DyCd3 (Cmcm) by DFT (r2SCAN) -> cell volume V 369.9 Å³, number of formula units Z 4
orthorhombic MoW3Au8 (Imm2) by EAM (force field) -> cell volume V 421.7 Å³, number of atoms in the cell 24, volume per atom 17.57 Å³
Rh5Ni (Cmmm) by BEEF-vdW -> cell volume V 165.8 Å³, number of atoms in the cell 12
γ′-TiCo3 by DFT (PBEsol) -> unit cell volume 44.95 Å³, number of formula units Z 1
orthorhombic Be2PN3 (Cmc2_1) by hybrid DFT (HSE06) -> unit cell volume 186.0 Å³, number of atoms in the cell 24
trigonal Mn2NiO3 (P-3m1) by CHGNet 0.3.0 (machine-learned potential) -> unit cell volume 64.37 Å³, number of formula units Z 1
orthorhombic Sr2RuRhFe2Si4 (C222) by DFT (r2SCAN) -> conventional cell volume (20 atoms) 351.2 Å³
monoclinic Lu2Cu2S2TeSe (Cm) by DFT (PBEsol) -> cell volume 342.2 Å³, number of formula units Z 2
trigonal RhIrWO6 (P321) by r²SCAN+U -> unit cell volume 288.6 Å³, number of atoms in the cell 27, volume per atom 10.69 Å³
monoclinic MnAsS4 (C2/m) by r²SCAN+rVV10 -> unit cell volume (12 atoms) 230.1 Å³
monoclinic HfTiO4 (Pc) by DFT (PBEsol) -> cell volume V (12 atoms) 128.0 Å³
tetragonal Ag2CuTaS4 (P-42m) by DFT (r2SCAN) -> cell volume V 202.9 Å³, number of atoms in the cell 8